DFT-r2SCAN gives hexagonal ZnTiO<sub>3</sub> (at 600 K) an a-axis lattice thermal conductivity of 3.5 W/m-K, a lattice thermal conductivity κ<sub>l</sub> in the b direction of 3.5 W/m-K and a lattice thermal conductivity κ<sub>l</sub> in the c direction of 2.7 W/m-K.